DFT results

Formula  Space group  Method  Result
CoLi2Si2O6  Fdd2, No. 43  r2SCAN+U  formation energy from the elements -2.62 eV/atom
NiMnTe6 (nickel manganese telluride)  R-3, No. 148  HSE06  theoretical band gap E_g 0.00 eV